According to r2SCAN meta-GGA, ScZrPt6 (P4/mmm, tetragonal) has a spectral reflectance R(λ) at 450 nm of 62 %, a spectral reflectance R(λ) at 550 nm of 55 %, a spectral reflectance R(λ) at 633 nm of 60 % and a spectral reflectance R(λ) at 650 nm of 59 %.
According to r2SCAN+rVV10, CsLaGeI6 (P312) has an average Bader volume of Cs of 41.6 Å^3, an average Bader volume of La of 23.4 Å^3, an average Bader volume of Ge of 19.5 Å^3 and an average Bader volume of I of 55.4 Å^3.
At the r2SCAN meta-GGA level, Zn3Al2Te6 (R3, rhombohedral) shows a Kurtz–Perry effective second-harmonic generation coefficient d_KP of 22.7 pm/V, a maximum SHG coefficient d for parallel pump and harmonic polarizations of 49.4 pm/V and a Miller δ of 0.087 pm/V.
At the r2SCAN meta-GGA level, RaZnO2 (P3121, trigonal) shows a shear elastic modulus of 37 GPa and a Young modulus of 98 GPa.
At the r2SCAN meta-GGA level, AgBiPdF6 (P42nm, tetragonal) shows an E_f of -1.8 eV per atom.
At the HSE06+SOC level, holes in CuGaSeS (Cc) shows a maximum power factor per unit relaxation time (PF/τ) at 300 K of 13 ×10¹⁰ W/(m K² s), a maximum power factor per unit relaxation time (PF/τ) at 600 K of 42 ×10¹⁰ W/(m K² s) and a maximum power factor per unit relaxation time (PF/τ) at 900 K of 71 ×10¹⁰ W/(m K² s).
According to r2SCAN meta-GGA, YGaAl4 (Immm) has an unscreened Drude ħω_p of 6.12 eV, a lowest principal unscreened plasma frequency of 5.71 eV, an energy of the lowest plasmon mode of 14.61 eV, a plasmonic quality factor −ε_1/ε_2 at 633 nm of 0.50, an α_s (opaque sample) of 26 % and a T_lum (film thickness 10 nm) of 11 %.
According to HSE06 hybrid DFT, Ba2La2NaAgS6 (Amm2, orthorhombic) has a volume of 27 A^3/atom.
According to MS-PBEl, LaIrPt (Imma, orthorhombic) has a volume of 19 A^3/atom.
According to r2SCAN meta-GGA, HgSc(CO3)2 (P-1, triclinic) has a valence-band hole effective mass at an angle of 9° to a of 1.9 m_0, an effective mass of holes at 8° to the b-axis of 4.9 m_0 and a m_h* (9° from c*) of 24 m_0.
At the r2SCAN+rVV10 level, amorphous Hf-Y-Ta-O (cation ratio Hf:Y:Ta = 59:31:10) (remark: a learned potential made the glass; this method failed its lab check; its conductivities tend to be low) shows an Allen–Feldman thermal conductivity κ_AF at T = 100 K of 0.421 W/mK, an Allen–Feldman thermal conductivity κ_AF at T = 150 K of 0.579 W/mK, an Allen–Feldman thermal conductivity κ_AF at T = 200 K of 0.696 W/mK, an Allen–Feldman thermal conductivity κ_AF at T = 250 K of 0.780 W/mK, an Allen–Feldman thermal conductivity κ_AF at T = 400 K of 0.912 W/mK and an Allen–Feldman thermal conductivity κ_AF at T = 500 K of 0.953 W/mK.
According to r2SCAN+rVV10 with HSE06 band edges, Cmcm CaSO4(010) on Fm-3m LuN(100) has a band offset VBM(CaSO4) − VBM(LuN) of -5.07 eV and a band offset CBM(CaSO4) − CBM(LuN) of 2.09 eV.